crystal & space group & system & theory & remark & result \\
\hline
Ca$_3$Ga$_9$Al$_2$ & Immm & - & r²SCAN & - & ⟨q$_{Bader}$⟩(Ca) 1.34 e; ⟨q$_{Bader}$⟩(Ga) -0.58 e; ⟨q$_{Bader}$⟩(Al) 0.62 e \\
Ti$_2$NbPd & P4/mmm & - & r²SCAN & - & interband contribution to ε$_2$ at 3 eV 16; interband contribution to ε$_2$ at 5 eV 10 \\
AlNbO4 & Pnc2 & +1.6% uniaxial strain along [100] & GGA-PBEsol & - & wavenumber of the lowest-lying optical phonon at the Brillouin zone centre (negative if imaginary) 147.7 cm^-1 \\
P-3m1 MgI2(0001) on P63/mmc MoS2(0001) & - & - & r²SCAN+rVV10 with HSE06 band edges & - & valence band offset (MgI$_2$ relative to MoS$_2$) -1.05 eV; conduction band offset (MgI$_2$ relative to MoS$_2$) 1.64 eV \\
CdBeTe2 & I-42d & electrons & r²SCAN with spin–orbit coupling & - & S at carrier concentration 1e+18 cm⁻³ and T = 900 K -670 uV/K; S at carrier concentration 1e+19 cm⁻³ and T = 900 K -473 uV/K; S at carrier concentration 1e+20 cm⁻³ and T = 900 K -285 uV/K; S at carrier concentration 1e+21 cm⁻³ and T = 900 K -132 uV/K \\
LiBaMgGaSiN$_4$ & I4$_1$/a & - & r²SCAN+U ΔSCF, scaled to measurement & - & est. first 4f-to-5d transition energy of Ce(III) in absorption 2.46 eV \\
Sr$_8$Co$_3$Ru & Pm$\bar{3}$m & - & PBEsol+SOC & - & mean density of states in a window of roughly ±0.4 eV centred on E$_F$ 1.848 states/eV per atom; highest spin moment of any atom 0.862 μ_B; magnitude of the largest atomic orbital magnetic moment 0.175 μ_B \\
C$_8$H$_9$Cl$_2$NO$_4$ & P$\bar{1}$ & - & r²SCAN+rVV10 & - & C45 2.3 GPa; C46 0.5 GPa; C56 0.2 GPa \\
Na$_2$P$_2$S$_6$ & P2$_1$/m & - & r²SCAN & - & C11 30.3 GPa; C12 4.2 GPa; C13 3.8 GPa; C22 22.0 GPa; C23 9.6 GPa; C33 30.7 GPa \\
Ca$_5$Sb$_3$F & I4/mcm & - & r²SCAN with spin–orbit coupling & The undoped crystal's own electrons and holes change the coefficient by 10 μV/K or more up to 10¹⁹ per cm³ at 900 K, and the second set's often at heavier doping and lower temperature too. Those values hang on the gap, and on giving electrons and holes the same relaxation time. r2SCAN usually makes a gap too narrow. HSE06 gives these bands a gap of 0.81 eV & undoped electrical conductivity over relaxation time along the a axis at 600 K 0.015 ×10¹⁸ per Ω m s; undoped electrical conductivity over relaxation time along the a axis at 900 K 0.21 ×10¹⁸ per Ω m s; intrinsic c-axis conductivity normalised by the relaxation time τ at 600 K 0.0049 ×10¹⁸ per Ω m s; intrinsic c-axis conductivity normalised by the relaxation time τ at 900 K 0.065 ×10¹⁸ per Ω m s \\
Ta3Mo4Sb & R3 & - & r²SCAN & - & K$_0$ 224 GPa \\
Rb$_4$SeS & R$\bar{3}$m & - & r²SCAN+rVV10 & - & conduction-band density-of-states effective mass 0.34 mₑ; N$_c$ at 300 K 5e+18 cm^-3; energy separation between the two lowest conduction bands 1.77 eV; hole effective mass m$_p$* 6.4 mₑ; valence band DOS mass 15 mₑ; effective density of states in the valence band at 300 K 1.4e+21 cm^-3 \\